When W2B2C in Imm2, no. 44 is calculated with PET-MAD-S 1.6 (machine-learned potential), the unit cell volume is 95.33 Å³ and the number of atoms in the cell is 10.
We ran GGA-PBEsol on Zr3Zn in Pmmm, no. 47 and found that its cell volume is 79.27 Å³ and its number of atoms in the cell is 4.
When WN in P63/mmc, no. 194 is calculated with MACE-MPA-0 (machine-learned potential), the unit cell volume (4 atoms) is 39.77 Å³.
We ran HISS on UCd2P2O10 in C2/m, no. 12 and found that its volume of the conventional unit cell (Z = 2) is 431.5 Å³ and its volume per atom is 14.38 Å³.
When Sb2O3 in Fd-3m is calculated with BEEF-vdW, the cell volume V is 1629 Å³, the number of atoms in the cell is 80 and the volume per atom is 20.36 Å³.
We ran GGA-PBE on Ti2Sn3O10 in Cmm2, no. 35 and found that its unit-cell volume (Z = 4) is 708.8 Å³ and its volume per atom is 11.81 Å³.
When B20 RuGe in P213 is calculated with GGA-PBEsol, the volume of the unit cell (Z = 4) is 112.5 Å³ and the volume per atom is 14.07 Å³.
We ran r²SCAN on LiTiO(AsO4) in Pnma, no. 62 and found that its conventional cell volume (32 atoms) is 369.0 Å³.
We ran GGA-PBE on HfTi3O8 in Immm, no. 71 and found that its conventional cell volume is 268.4 Å³, its number of formula units Z is 2 and its volume per atom is 11.18 Å³.
We ran r2SCAN+SOC on ZnZr4In5 in P4/mmm and found that its unit cell volume (10 atoms) is 213.9 Å³.
We ran HSE06+D3 on C14H12F4I2N2 in P21/c, no. 14 and found that its volume of the conventional unit cell is 814.0 Å³ and its number of formula units Z is 2.
We ran SevenNet-0 (machine-learned potential) on Ca2Pd2In in C2/c and found that its unit cell volume is 472.5 Å³ and its number of atoms in the cell is 20.
We ran GGA-PBE on In3P2As in Imm2, no. 44 and found that its volume of the conventional unit cell is 327.3 Å³ and its number of atoms in the cell is 12.
We ran r2SCAN+rVV10 on LaLuSe3 in Pnma and found that its conventional cell volume (40 atoms) is 1070 Å³.
When fcc CrH2 is calculated with GGA-PBE (remark: not the ground state), the cell volume (12 atoms) is 69.54 Å³ and the volume per atom is 5.795 Å³.
When Rb2CaCl2Br2 in I4/mmm, no. 139 is calculated with r2SCAN+rVV10, the cell volume V is 481.4 Å³ and the number of formula units Z is 2.